Simulation summary

Task: estimate the r2SCAN+SOC result for electrons in the conduction band of monoclinic LiCa2SiN3 (P2_1/c).
Answer: thermoelectric power (TEP) at 600 K with doping of 1e+18 per cubic centimetre -703 uV/K, thermoelectric power (TEP) at 600 K with doping of 1e+19 per cubic centimetre -504 uV/K, thermoelectric power (TEP) at 600 K with doping of 1e+20 per cubic centimetre -307 uV/K and thermoelectric power (TEP) at 600 K with doping of 1e+21 per cubic centimetre -118 uV/K

Task: estimate the HSE06+SOC result for free holes in tetragonal LaBiOSe2 (P4/nmm).
Answer: thermoelectric power (TEP) at 600 K with doping of 1e+18 per cubic centimetre 83 uV/K, thermoelectric power (TEP) at 600 K with doping of 1e+19 per cubic centimetre 340 uV/K, thermoelectric power (TEP) at 600 K with doping of 1e+20 per cubic centimetre 162 uV/K and thermoelectric power (TEP) at 600 K with doping of 1e+21 per cubic centimetre 86 uV/K

Task: estimate the HSE06+SOC result for free holes in orthorhombic YWN3 (Ama2).
Answer: thermoelectric power (TEP) at 600 K with doping of 1e+18 per cubic centimetre 756 uV/K, thermoelectric power (TEP) at 600 K with doping of 1e+19 per cubic centimetre 558 uV/K, thermoelectric power (TEP) at 600 K with doping of 1e+20 per cubic centimetre 360 uV/K and thermoelectric power (TEP) at 600 K with doping of 1e+21 per cubic centimetre 167 uV/K

Task: estimate the HSE06+SOC result for holes in Li(H2SeO3)(HSeO3) (Pc).
Answer: thermoelectric power (TEP) at 600 K with doping of 1e+18 per cubic centimetre 743 uV/K, thermoelectric power (TEP) at 600 K with doping of 1e+19 per cubic centimetre 544 uV/K, thermoelectric power (TEP) at 600 K with doping of 1e+20 per cubic centimetre 347 uV/K and thermoelectric power (TEP) at 600 K with doping of 1e+21 per cubic centimetre 159 uV/K

Task: estimate the HSE06+SOC result for electrons in the conduction band of monoclinic lithium propionate (C3H5LiO2) (P2_1/c).
Answer: thermoelectric power (TEP) at 600 K with doping of 1e+18 per cubic centimetre -719 uV/K, thermoelectric power (TEP) at 600 K with doping of 1e+19 per cubic centimetre -521 uV/K, thermoelectric power (TEP) at 600 K with doping of 1e+20 per cubic centimetre -323 uV/K and thermoelectric power (TEP) at 600 K with doping of 1e+21 per cubic centimetre -136 uV/K

Task: estimate the HSE06+SOC result for free holes in monoclinic arsenic(V) sulfide (As2S5) (C2/c).
Answer: thermoelectric power (TEP) at 600 K with doping of 1e+18 per cubic centimetre 712 uV/K, thermoelectric power (TEP) at 600 K with doping of 1e+19 per cubic centimetre 514 uV/K, thermoelectric power (TEP) at 600 K with doping of 1e+20 per cubic centimetre 318 uV/K and thermoelectric power (TEP) at 600 K with doping of 1e+21 per cubic centimetre 139 uV/K

Q: What does r2SCAN+SOC give for free holes in cubic perovskite strontium metasilicate?
A: The thermoelectric power (TEP) at 600 K with doping of 1e+18 per cubic centimetre is 782 uV/K, the thermoelectric power (TEP) at 600 K with doping of 1e+19 per cubic centimetre is 584 uV/K, the thermoelectric power (TEP) at 600 K with doping of 1e+20 per cubic centimetre is 387 uV/K and the thermoelectric power (TEP) at 600 K with doping of 1e+21 per cubic centimetre is 197 uV/K.

Q: What does r2SCAN+SOC give for electrons in the conduction band of hexagonal La3AuSnS7 (P6_3)?
A: The thermoelectric power (TEP) at 600 K with doping of 1e+18 per cubic centimetre is -703 uV/K, the thermoelectric power (TEP) at 600 K with doping of 1e+19 per cubic centimetre is -505 uV/K, the thermoelectric power (TEP) at 600 K with doping of 1e+20 per cubic centimetre is -307 uV/K and the thermoelectric power (TEP) at 600 K with doping of 1e+21 per cubic centimetre is -112 uV/K.

Task: estimate the HSE06+SOC result for electrons in the conduction band of rhombohedral Ca2Ti7O16 (R-3) (remark: The electrons are so heavy that they may hop rather than move in bands, which the calculation assumes).
Answer: thermoelectric power (TEP) at 600 K with doping of 1e+18 per cubic centimetre -855 uV/K, thermoelectric power (TEP) at 600 K with doping of 1e+19 per cubic centimetre -657 uV/K, thermoelectric power (TEP) at 600 K with doping of 1e+20 per cubic centimetre -458 uV/K and thermoelectric power (TEP) at 600 K with doping of 1e+21 per cubic centimetre -259 uV/K

Task: estimate the HSE06+SOC result for holes in orthorhombic CuS (Cmcm).
Answer: thermoelectric power (TEP) at 600 K with doping of 1e+18 per cubic centimetre 10 uV/K, thermoelectric power (TEP) at 600 K with doping of 1e+19 per cubic centimetre 10 uV/K, thermoelectric power (TEP) at 600 K with doping of 1e+20 per cubic centimetre 10 uV/K and thermoelectric power (TEP) at 600 K with doping of 1e+21 per cubic centimetre 8 uV/K

Task: estimate the HSE06+SOC result for electrons in the conduction band of orthorhombic Bi(SeO3)Cl (P2_12_12_1).
Answer: thermoelectric power (TEP) at 600 K with doping of 1e+18 per cubic centimetre -723 uV/K, thermoelectric power (TEP) at 600 K with doping of 1e+19 per cubic centimetre -525 uV/K, thermoelectric power (TEP) at 600 K with doping of 1e+20 per cubic centimetre -329 uV/K and thermoelectric power (TEP) at 600 K with doping of 1e+21 per cubic centimetre -144 uV/K

Task: estimate the HSE06+SOC result for free holes in orthorhombic AgAsS (Pnma).
Answer: thermoelectric power (TEP) at 600 K with doping of 1e+18 per cubic centimetre 462 uV/K, thermoelectric power (TEP) at 600 K with doping of 1e+19 per cubic centimetre 291 uV/K, thermoelectric power (TEP) at 600 K with doping of 1e+20 per cubic centimetre 127 uV/K and thermoelectric power (TEP) at 600 K with doping of 1e+21 per cubic centimetre 75 uV/K